Calculated properties

r²SCAN+rVV10 run on Bi2Sc6Sb3Te [C2/m] finished: R at λ = 450 nm = 44 %, R at λ = 550 nm = 43 %, R at λ = 633 nm = 42 %, R at λ = 650 nm = 42 %
r²SCAN+rVV10 run on HoAs(100) (Fm-3m) with a RuO2(110) (P42/mnm) overlayer finished: interfacial work of separation = 1.84 J/m^2, closest atomic contact across the interface = 1.88 Å, contact potential difference V_CPD = 1.50 eV
r²SCAN+rVV10 run on CrMo8 [I4/mmm], +1% biaxial strain in the (001) plane finished: average volume per atom = 15.3 Å³ per atom
r2SCAN meta-GGA run on Pt2Sr7Na3 [Cmmm] finished: Pt 5d electron count per atom (filled states) = 9.6, centroid of the occupied Pt 5d PDOS (EF = 0) = -3.12 eV